Compound, Symmetry, Case, Theory, Remark, S at carrier concentration 1e+18 cm⁻³ and T = 300 K [μV K⁻¹], S at carrier concentration 1e+19 cm⁻³ and T = 300 K [μV K⁻¹], S at carrier concentration 1e+20 cm⁻³ and T = 300 K [μV K⁻¹], S at carrier concentration 1e+21 cm⁻³ and T = 300 K [μV K⁻¹]
Sr3B6O11F2, #4, hole carriers, r2SCAN + SOC, "The holes are so heavy that they may hop rather than move in bands, which the calculation assumes", 753, 555, 356, 152
PtSe4, #14, hole carriers, r2SCAN + SOC, "The undoped crystal's own electrons and holes change the coefficient by 10 μV/K or more up to 10²¹ per cm³ at 300 K, up to 10²¹ at 600 K and up to 10²¹ at 900 K, and the second set's often at heavier doping and lower temperature too. Those values, of which some even have their sign reversed, hang on the overlap, and on giving electrons and holes the same relaxation time. r2SCAN can close a real gap. HSE06 gives these bands no gap", -11, -10, -8, 12